| Compound | Space group | System | Functional | Remark | Result | experimental value |
|---|---|---|---|---|---|---|
| CaTaF7 | P21/m | at 300 K | DFT-r2SCAN | - | frequency below which heat is carried (50%) 53 cm-1; frequency below which heat is carried (90%) 495 cm-1 | - |
| monoclinic MoTe<sub>2</sub> | - | under 0.5 GPa | optPBE-vdW | - | density of states within about 0.4 eV of the Fermi level 0.375 states/eV per atom | - |
| AgV2Br6 | P-31m | - | r²SCAN+U+rVV10 | - | nearest neighbours (V–Br) 2.58 Å; nearest neighbours (Ag–Br) 2.85 Å | - |
| tetragonal Bi<sub>2</sub>Mg<sub>4</sub>RbSb | #123 | - | r²SCAN+rVV10 | - | calculated band gap 1.0 eV | - |
| In6NSb5 | Pmm2 | - | DFT-PBEsol | - | formation energy 0.1 eV/atom | - |
| orthorhombic NbCaB<sub>4</sub> | #55 | - | DFT-r2SCAN | - | volume 11 Å³/atom | - |
| hexagonal Ru<sub>3</sub>Zr<sub>3</sub>Si<sub>2</sub>Ge | #189 | P-62m ordering, 50% unlike pairs | PET-OMAD-S (machine-learned potential) | - | volume 16 Å³/atom | - |
| orthorhombic CoNbTa | #69 | - | DFT-r2SCAN | - | field gradient Vzz (Ta) 10.6 ×10²¹ V/m²; field gradient's asymmetry (Ta) 0.24; quadrupole coupling size (Ta) 815 MHz; highest NQR line (Ta) 174 MHz; field gradient Vzz (Nb) 6.79 ×10²¹ V/m²; field gradient's asymmetry (Nb) 0.61 | - |
| Sn3CdSSe3 | R3m | - | MS1 | doubtful: the gap is so narrow that the bands may be inverted | electron effective mass 0.23 m_e | - |
| SrCo2F6 | P-31m | - | r²SCAN+U | - | mean phonon frequency (Sr) 138 cm-1; mean phonon frequency (Co) 219 cm-1; mean phonon frequency (F) 271 cm-1 | - |
| cubic CaF<sub>2</sub> | - | +1.12% shear deformation between [110] and [001] | DFT (LDA) | - | energy relative to the unstrained cell 0.267 meV/atom; shear stress 0.432 GPa | - |
| orthorhombic NiGeTe | #31 | - | DFT-r2SCAN | - | interband ε2 (3 eV) 19; interband ε2 (5 eV) 7.6 | - |
| amorphous Hf<sub>0.3333</sub>O<sub>0.6667</sub> | - | substitutional F impurity at the O site, averaged over sites | DFT-HSE06 | this method missed its lab check; a learned potential made the glass; only 1 of 6 sites gave a value | vertical level above valence band (charge -1 to 0) 4.03 eV; vertical level below conduction band (charge -1 to 0) 1.58 eV | - |
| monoclinic C<sub>13</sub>H<sub>13</sub>OP | #7 | - | r²SCAN+rVV10 | - | electrons per atom (filled shells, C 2p) 2.9; band centre from the valence band top (filled shells, C 2p) -4.15 eV; electrons per atom (filled shells, H 1s) 0.7; band centre from the valence band top (filled shells, H 1s) -5.17 eV; electrons per atom (filled shells, P 3p) 2.0; band centre from the valence band top (filled shells, P 3p) -4.93 eV | - |
| monoclinic Ga<sub>2</sub>Si<sub>2</sub>O<sub>7</sub> | #15 | - | DFT-r2SCAN | - | mean surface energy of the equilibrium shape 0.95 J/m²; share of the equilibrium shape on its main form of face 60 %; flatness of the equilibrium shape 1.47; elongation of the equilibrium shape 1.1; formation energy of a 5 nm particle -2.475 eV per atom | - |
| tetragonal PtIrSc<sub>2</sub> | #123 | - | DFT-r2SCAN | - | elastic constant (C11) 226 GPa; elastic constant (C12) 122 GPa; elastic constant (C13) 143 GPa; elastic constant (C33) 218 GPa; elastic constant (C44) 70.5 GPa; elastic constant (C66) 64.0 GPa | - |
| defect chalcopyrite Al<sub>2</sub>CdSe<sub>4</sub> | - | - | r²SCAN+rVV10 | - | bulk modulus 41 GPa | bulk modulus 52.1 GPa (tetragonal, chalcopyrite type, Birch-Murnaghan fit) |
| orthorhombic Cs<sub>5</sub>AtBr<sub>4</sub> | #71 | - | r²SCAN+rVV10 | - | electrons per atom (filled shells, Cs 5p) 6.0; band centre from the valence band top (filled shells, Cs 5p) -7.08 eV; electrons per atom (filled shells, At 6p) 5.7; band centre from the valence band top (filled shells, At 6p) -0.36 eV; electrons per atom (filled shells, Br 4p) 5.8; band centre from the valence band top (filled shells, Br 4p) -1.04 eV | - |
| monoclinic Ti<sub>3</sub>Sc<sub>2</sub>Ge<sub>4</sub> | #14 | - | DFT-r2SCAN | - | field gradient Vzz (Sc) -0.94 ×10²¹ V/m²; field gradient's asymmetry (Sc) 0.78; quadrupole coupling size (Sc) 5.02 MHz; highest NQR line (Sc) 1.01 MHz | - |
| orthorhombic CoSbS | #61 | - | DFT-r2SCAN | - | energy above hull 0.0 meV/atom; cohesive energy 3.78 eV/atom; density 7.01 g/cm³; formation energy with spin-orbit coupling -0.369 eV/atom | density 6.97 g/cm³ (paracostibite, calculated from X-ray cell) |
| a-ZrO<sub>2</sub>–crystalline W<sub>3</sub>Ir interface | - | - | DFT-r2SCAN | a learned potential made the glass; this method failed its lab check | effective work function 4.036 eV | - |
| cubic MnBi<sub>2</sub>S<sub>4</sub> | #227 | - | r²SCAN+rVV10 | - | magnetic moment 0.0 μB/atom | - |
| ThTiO4 | I41/amd | - | DFT-r2SCAN | - | volume 15 Å³/atom | - |
| monoclinic IrFe<sub>2</sub>Cl<sub>8</sub> | #8 | - | r²SCAN+U+rVV10 | - | energy above hull 108 meV/atom; density 3.59 g/cm³; formation energy with spin-orbit coupling -0.860 eV/atom | - |